Computed values

Within HSE06, a praseodymium interstitial in monoclinic Pr$_{4}$Ga$_{2}$O$_{9}$ [P2$_{1}$/c] (remark: further charges may be stable; 4f levels left out) is found to have a (+3/+1) thermodynamic transition level above the valence band edge of 3.90 eV and a (+3/+1) thermodynamic transition level below the conduction band edge of 1.25 eV.

A substitutional silicon atom in fibrous red phosphorus (P) (site 2i at 0.08 0.42 0.07) was studied in r2SCAN+rVV10 with HSE06 band edges, where its (+1/0) thermodynamic transition level above the valence band edge equals 0.82 eV, its (+1/0) thermodynamic transition level below the conduction band edge equals 1.52 eV, its (0/-1) thermodynamic transition level above the valence band edge equals 1.26 eV and its (0/-1) thermodynamic transition level below the conduction band edge equals 1.08 eV.

Within HSE06, interstitial Bi in BiPS4 [Ibca] (remark: From another starting structure this defect rearranged the whole cell, so a lower form exists, its energies are upper limits, and its levels may be wrong) is found to have a (+3/+1) thermodynamic transition level above the valence band edge of 1.67 eV and a (+3/+1) thermodynamic transition level below the conduction band edge of 0.61 eV.

Sr on Y's site in cubic Y2O3 [Ia-3] (site 8a at 0 0 0) was studied in DD-RSH-CAM (remark: further charges may be stable), where its (0/-1) thermodynamic transition level above the valence band edge equals 1.94 eV and its (0/-1) thermodynamic transition level below the conduction band edge equals 5.12 eV.

Within HSE06, an iodine interstitial in monoclinic HfI$_{4}$ (hafnium(IV) iodide) [C2/c] is found to have a (+1/-1) thermodynamic transition level above the valence band edge of 1.46 eV and a (+1/-1) thermodynamic transition level below the conduction band edge of 1.40 eV.

Within r2SCAN with HSE06 band edges, antisite mercury on the copper sublattice in stannite Cu$_{2}$HgGeS$_{4}$ (remark: further charges may be stable) is found to have a (+1/0) thermodynamic transition level above the valence band edge of 1.08 eV and a (+1/0) thermodynamic transition level below the conduction band edge of 0.01 eV.

Interstitial Mg in Mg3HgS4 [Pmn21] was studied in HSE06 (remark: further charges may be stable), where its (+2/0) thermodynamic transition level above the valence band edge equals 2.13 eV and its (+2/0) thermodynamic transition level below the conduction band edge equals 1.09 eV.

A sulfur atom occupying an oxygen lattice site in xenotime erbium orthophosphate was studied in r2SCAN with HSE06 band edges (remark: further charges may be stable; 4f levels left out), where its (+4/+2) thermodynamic transition level above the valence band edge equals 0.01 eV and its (+4/+2) thermodynamic transition level below the conduction band edge equals 8.08 eV.